Computed values

## monoclinic hafnium oxide, F on the O site adjacent to Mg on the Hf site (F(O)–Mg(Hf))
DFT (r2SCAN) results
remark: the host may rearrange around F_O–Mg_Hf(+1)
complex binding energy for F(O)^1+ + Mg(Hf)^0 → (F(O)-Mg(Hf))^1+ (energy released on pairing): 0.52 eV